MnPS3 in P21/c by DFT-r2SCAN → heat of formation -0.63 eV per atom
AgAs₂P in No. 122, (114) facet by r2SCAN+rVV10 (remark: may be polar) → surface formation energy 0.55 J m⁻²